Compound & Symmetry & Theory & λ × mean-squared phonon energy [meV²] & r2SCAN logarithmically averaged phonon energy ħω_log, with the spin-orbit coupling correction if any [meV] \\
\hline
cubic Pt7Sb & Fm-3m, cubic & Eliashberg theory (on r2SCAN's linear response, with PBEsol's spin-orbit correction) & 58.9 & 7.5 \\